Simulation summary

At the HSE06 + SOC level, holes in PdS2 (C2/m) shows a thermopower S with 1e+18 carriers/cm³ at 900 K of 153 uV/K, a thermopower S with 1e+19 carriers/cm³ at 900 K of 435 uV/K, a thermopower S with 1e+20 carriers/cm³ at 900 K of 260 uV/K and a thermopower S with 1e+21 carriers/cm³ at 900 K of 90 uV/K.
According to r2SCAN with HSE06 band edges, interstitial S in AgCu2PS4 (Pmn21) has a no. of unpaired e⁻ (charge +1) of 1, a no. of unpaired e⁻ (charge 0) of 0.00 and a no. of unpaired e⁻ (charge -2) of 0.00.
According to r²SCAN, tetragonal CaAu2Ge2 (I4/mmm, tetragonal) has a gold 5d occupation number per atom of 9.7, a centre of gravity of the occupied Au 5d states with respect to the Fermi energy of -4.90 eV, a germanium 4s occupation number per atom of 1.7, a centre of gravity of the occupied Ge 4s states with respect to the Fermi energy of -8.14 eV, a germanium 4p occupation number per atom of 2.9 and a centre of gravity of the occupied Ge 4p states with respect to the Fermi energy of -3.58 eV.
According to HSEsol, monoclinic Ag12PbMg5Ge6Se24 (C2, monoclinic) has a formation energy of -0.51 eV/atom.
According to PBEsol, with HSE06's band energies, orthorhombic Y2Te3 (diyttrium tritelluride) (Immm, orthorhombic) has an acoustic phonon contribution to electron resistivity (to the nearest 5%) of 5 %, an electron transport relaxation time τe of 25 fs, an electron mobility μe along the most favorable axis, from full electron–phonon matrix elements of 210 cm²/(V s), a magnitude of the Seebeck coefficient at an electron concentration of 10¹⁸ cm⁻³ in that model of 370 uV/K, an electron density-of-states effective mass (HSE06) of 0.42 m0 and a product of the electron mobility and the 3/2 power of the relative DOS effective mass of 39 cm²/(V s).
At the r²SCAN level, the (021) facet of orthorhombic BaSrAg3 (Cmcm, orthorhombic) (BaAg termination above Ag) shows a specific surface energy of 0.71 J/m².
According to r²SCAN, hexagonal Ti4AuSbN2 (P-6m2, hexagonal) has a formation energy of -1.14 eV/atom.
According to r2SCAN+rVV10, triclinic C8H6ClF3N2O4 (P-1, triclinic) has a hydrostatic pressure coefficient of the energy gap of -129 meV/GPa, a calculated band gap volume deformation potential of 1.58 eV, a calculated aV (lowest direct gap) of 1.59 eV and a bulk modulus of 12.3 GPa.
According to r²SCAN, the (10-11) facet of rhombohedral Zr2Ru3Sb2 (R3m, rhombohedral) (Sb termination above Ru, Zr, Ru, Sb and Ru) has an electron work function of 4.25 eV.
At the HSE level, indium on the gallium site in amorphous Ga2O3 (mean over sites) (remark: this method missed its lab check; a learned potential made the glass) shows an ε_vert(-2→-1) − E_VBM of 2.03 eV and an EC − Et, vertical transition -2 → -1 of 1.70 eV.
According to r²SCAN, monoclinic Ta3Nb2In (C2/m, monoclinic) has a nearest-neighbour Ta–Nb distance of 2.71 Å, a Nb–Nb nearest-neighbor distance of 2.72 Å and a nearest-neighbour Nb–In distance of 2.89 Å.
At the r²SCAN level, rhombohedral Cs2Pa3OsO12 (R-3m, rhombohedral) shows a nearest-neighbour Os–O distance of 1.87 Å, a nearest-neighbour Pa–O distance of 2.14 Å and a nearest-neighbour Cs–O distance of 3.37 Å.
At the r2SCAN + SOC level, orthorhombic Ca2ZnSb2 (Cmc2_1, orthorhombic) (remark: The undoped crystal's own electrons and holes change the coefficient by 10 μV/K or more up to 10¹⁸ per cm³ at 600 K and up to 10¹⁹ at 900 K, and the second set's often at heavier doping and lower temperature too. Those values, of which some even have their sign reversed, hang on the gap, and on giving electrons and holes the same relaxation time. r2SCAN usually makes a gap too narrow. HSE06 gives these bands a gap of 0.49 eV) shows an a-axis Seebeck coefficient αa (undoped, T = 300 K) of -471 uV/K, an a-axis Seebeck coefficient αa (undoped, T = 600 K) of -271 uV/K, an a-axis Seebeck coefficient αa (undoped, T = 900 K) of -207 uV/K, a Sb (undoped, 600 K) of 200 uV/K and a Sb (undoped, 900 K) of 170 uV/K.
According to r2SCAN + SOC, monoclinic NaAsBr4 (C2/c, monoclinic) has a hole-band spin splitting of 0.00 meV, a valence-band linear Rashba/Dresselhaus spin-splitting coefficient of 0.00 eV Å, a conduction-electron spin splitting of 0.00 meV and a CB spin-splitting coefficient α of 0.00 eV Å.
According to r²SCAN, monoclinic SrMg3Ag9 (C2/m, monoclinic) has a mean atoms-in-molecules (AIM) charge on Sr of 1.40 e, a mean atoms-in-molecules (AIM) charge on Mg of 1.50 e and a mean atoms-in-molecules (AIM) charge on Ag of -0.65 e.
According to LDA, tetragonal Ag3Pt (I4/mmm, tetragonal) has an electronic density of states near the Fermi level (within about 0.2 eV) of 0.295 states/eV per atom and a mean Fermi speed of 9.075 10⁵ m/s.
At the r²SCAN level, tetragonal ThAu2Al2 (P4/nmm, tetragonal) shows a Vzz(Th) of 14.7 ×10²¹ V/m², a ηQ(Th) of 0.00, a magnitude of the Th quadrupole coupling constant of 1109 MHz and a highest Th NQR frequency of 333 MHz.
According to HSEsol, tetragonal GaAl4P5 (I-4m2, tetragonal) (on the lattice of GaAl4As5) has a calculated lowest direct band-gap energy E_dir of 2.397 eV.
According to r²SCAN, tetragonal Ca2IrC (P4/mmm, tetragonal) has a magnetisation μ0M of 0.047 T and a spin polarisation at the Fermi level of 5 %.
According to r2SCAN+rVV10, tetragonal La2Y2O (P4/mmm, tetragonal) (remark: metallic, and in good metals electrons carry most of the heat) has a κe at 300 K (Wiedemann–Franz, PBEsol) of 9.7 W/(m·K), a B/G of 1.46, a longitudinal wave velocity of 4.27 km/s, a shear wave velocity of 2.55 km/s, a mean sound velocity vm of 2.82 km/s, a Debye temperature of 282 K and a glass limit of κ_lat of 0.59 W/(m·K).
According to r2SCAN+D3(BJ)-ATM, tetragonal LuCuOTe (P4/nmm, tetragonal) has a static dielectric constant κ of 18.6.
At the HSE level, the (100) facet of orthorhombic Ca3Zn (Pnma, orthorhombic) (11.8 Å film) shows an electron work function of 2.78 eV.
According to r²SCAN, amorphous Zr-Ir-Ta (26 at.% Ir and 17 at.% Ta, balance Zr) (remark: a learned potential made the glass) has a harmonic lattice specific heat CV at 100 K of 0.140 J g⁻¹ K⁻¹, a harmonic lattice specific heat CV at 150 K of 0.163 J g⁻¹ K⁻¹, a harmonic lattice specific heat CV at 200 K of 0.173 J g⁻¹ K⁻¹, a harmonic lattice specific heat CV at 250 K of 0.178 J g⁻¹ K⁻¹, a harmonic lattice specific heat CV at 300 K of 0.181 J g⁻¹ K⁻¹ and a harmonic lattice specific heat CV at 400 K of 0.184 J g⁻¹ K⁻¹.
According to BLYP, trigonal Ca2ZnS3 (P-3m1, trigonal) has an elastic tensor component C44 of 11.13 GPa.